## Pd (palladium) (space group Cmcm)
vdW-DF2 results
volume of the unit cell (4 atoms): 71.56 Å³

## TiSi2O6 (space group C222)
SevenNet-l3i5 (machine-learned potential) results
unit cell volume (18 atoms): 288.3 Å³
volume per atom: 16.02 Å³

## Sr12Ag2InGa (space group Cmmm)
MACE-MPA-0 (machine-learned potential) results
cell volume (32 atoms): 1366 Å³
volume per atom: 42.68 Å³

## Pd6CuAu2Zn3 (space group Cmmm)
HSEsol results
unit-cell volume: 343.0 Å³
number of formula units Z: 2

## Pb8Sn2Se6TeS3 (space group Pm)
DFT (PBEsol) results
unit-cell volume: 553.1 Å³
number of formula units Z: 1
volume per atom: 27.66 Å³

## galena (lead sulphide) (space group Fm-3m)
DFT (PBEsol) results
cell volume: 205.6 Å³
number of formula units Z: 4

## Sc5Ga3N8 (space group P4mm)
DFT (r2SCAN) results
unit cell volume: 171.7 Å³
number of formula units Z: 1
volume per atom: 10.73 Å³

## CaMn2F6 (space group Immm)
DFT (r2SCAN) results
unit-cell volume (18 atoms): 217.6 Å³

## Ba3HfTi2O9 (space group P6_3/mmc)
DFT (r2SCAN) results
volume of the conventional unit cell: 416.4 Å³
number of formula units Z: 2

## yavapaiite-type BaGe(PO4)2
r2SCAN+U results
unit-cell volume (Z = 2): 313.0 Å³
volume per atom: 13.04 Å³

## Li3Pd (space group Pm-3n)
DFT (r2SCAN) results
volume of the unit cell (8 atoms): 117.4 Å³
volume per atom: 14.67 Å³

## W2CoNi (space group I4/mmm)
DFT (PBEsol) results
cell volume (8 atoms): 102.8 Å³

## Li3Sr4H12 (space group I4/mmm)
DFT (r2SCAN) results
unit-cell volume: 420.7 Å³
number of formula units Z: 2

## Ba2TiSnO6 (space group Fm-3m)
SevenNet-l3i5 (machine-learned potential) results
unit-cell volume: 555.7 Å³
number of formula units Z: 4
volume per atom: 13.89 Å³

## Zn2SSe (space group P6_3mc)
PET-OMAD-S (machine-learned potential) results
unit-cell volume: 166.1 Å³
number of formula units Z: 2

## Zr6AlO (space group R-3)
DFT (r2SCAN) results
conventional cell volume (hexagonal axes, 24 atoms): 475.4 Å³

## Y5Si3 (space group I4/mcm)
DFT (PBEsol) results
conventional cell volume: 746.9 Å³
number of formula units Z: 4

## La4Al5Si3H4 (space group P1)
DFT (r2SCAN) results
volume of the conventional unit cell (16 atoms): 286.2 Å³

## Pd2BiAs (space group R-3m)
DFT (r2SCAN) results
unit cell volume (hexagonal axes): 238.4 Å³
number of formula units Z: 3
volume per atom: 19.87 Å³

## BaAg2ZnSb (space group Imm2)
PET-MAD-S 1.6 (machine-learned potential) results
volume of the conventional unit cell (10 atoms): 250.0 Å³

## B2PN (space group Amm2)
rev-vdW-DF2 results
volume of the unit cell: 97.87 Å³
number of atoms in the cell: 8

## L12 titanium trialuminide (space group Pm-3m)
DFT (r2SCAN) results
unit cell volume (4 atoms): 61.91 Å³

## MnO2 (space group I41/amd)
PBE+D3(BJ) results
remark: not the ground state
unit-cell volume (12 atoms): 124.9 Å³

## SrBaPb2S6 (space group I-42m)
DFT-LDA results
cell volume: 546.3 Å³
number of formula units Z: 2
volume per atom: 27.31 Å³

## TiNi4Zn2Ge (space group Immm)
DFT (r2SCAN) results
cell volume: 388.9 Å³
number of atoms in the cell: 32
volume per atom: 12.15 Å³

## Mn3Co4Pb (space group I4/mmm)
r2SCAN+rVV10 results
cell volume V (Z = 2): 201.3 Å³

## SbP5 (space group P2_1/m)
DFT (PBEsol) results
cell volume: 242.1 Å³
number of formula units Z: 2

## Hf3Ta2NbC6 (space group C2/m)
DFT (PBE) results
unit-cell volume (Z = 2): 283.8 Å³

## ordered Ir3Sn0.5Ge0.5 (space group P4_2/mcm)
SevenNet-l3i5 (machine-learned potential) results
remark: doubtful: it relaxed to a cell whose proportions differ from the given one's by over 8%
conventional cell volume: 243.7 Å³
number of atoms in the cell: 16

## HfZrSnGeO8 (space group I-4)
DFT (PBEsol) results
cell volume: 259.7 Å³
number of atoms in the cell: 24

## CaNiIn2 (space group Cmcm)
DFT (PBEsol) results
cell volume V: 331.7 Å³
number of formula units Z: 4

## Fe (elemental iron) (space group Fm-3m)
DFT (r2SCAN) results
remark: doubtful
cell volume V: 39.69 Å³
number of atoms in the cell: 4